## KErTe$_2$(10$\bar{1}$1) (R$\bar{3}$m)/BaMg$_2$P$_2$(10$\bar{1}$1) (P$\bar{3}$m1) heterostructure
r2SCAN+rVV10 with HSE06 band edges results
remark: 4f levels left out
valence offset (film less substrate): -0.88 eV
conduction offset (film less substrate): -0.99 eV

## Sb$_2$S$_3$(100) (Pnma)/InP(100) (F$\bar{4}$3m) heterostructure
r2SCAN+rVV10 with HSE06 band edges results
valence offset (film less substrate): -0.444 eV
conduction offset (film less substrate): -0.0411 eV

## P4/nmm LaOBr(001) on P4/nmm PbBrF(001)
r2SCAN+rVV10 with HSE06 band edges results
valence offset (film less substrate): -0.0454 eV
conduction offset (film less substrate): 1.72 eV

## BaSe(100) (Fm$\bar{3}$m)/Mg$_2$Ge(110) (Fm$\bar{3}$m) heterostructure
r2SCAN+rVV10 with HSE06 band edges results
valence offset (film less substrate): -1.79 eV
conduction offset (film less substrate): 0.460 eV

## MgCN$_2$(01$\bar{1}$2) (R$\bar{3}$m)/Cu$_2$MgSiSe$_4$(110) (Pmn2$_1$) heterostructure
r2SCAN+rVV10 with HSE06 band edges results
valence offset (film less substrate): -1.55 eV
conduction offset (film less substrate): 1.36 eV

## F-43m SiGe(110) on P4/nmm PbBrF(001)
r2SCAN+rVV10 with HSE06 band edges results
valence offset (film less substrate): 2.52 eV

## V$_2$MoO$_8$(010) (Cmm2)/GaAs(110) (F$\bar{4}$3m) heterostructure
r2SCAN+rVV10 with HSE06 band edges results
valence offset (film less substrate): -0.88 eV
conduction offset (film less substrate): -0.24 eV

## MgAl$_2$O$_4$(111) (Fd$\bar{3}$m)/BaZnO$_2$(0001) (P3$_1$21) heterostructure
r2SCAN+rVV10 with HSE06 band edges results
valence offset (film less substrate): -0.56 eV
conduction offset (film less substrate): 2.73 eV

## Ag$_2$BaGeS$_4$(001) (I$\bar{4}$2m)/MgWO$_4$(010) (P2/c) heterostructure
r2SCAN+rVV10 with HSE06 band edges results
valence offset (film less substrate): 2.34 eV
conduction offset (film less substrate): -0.85 eV

## GeO$_2$(100) (P4$_2$/mnm)/Cu$_2$CdGeTe$_4$(001) (I$\bar{4}$2m) heterostructure
r2SCAN+rVV10 with HSE06 band edges results
valence offset (film less substrate): -3.76 eV
conduction offset (film less substrate): -0.54 eV

## MgGeP$_2$(100) (I$\bar{4}$2d)/AlP(100) (F$\bar{4}$3m) heterostructure, lattice match 2
hybrid DFT (HSE06) results
remark: not checked against measurements
valence offset (film less substrate): 0.19 eV
conduction offset (film less substrate): 0.01 eV

## CaMg$_2$N$_2$(10$\bar{1}$1) (P$\bar{3}$m1)/RbHoSe$_2$(10$\bar{1}$1) (R$\bar{3}$m) heterostructure, lattice match 3
r2SCAN+rVV10 with HSE06 band edges results
remark: 4f levels left out
valence offset (film less substrate): 1.85 eV
conduction offset (film less substrate): 2.59 eV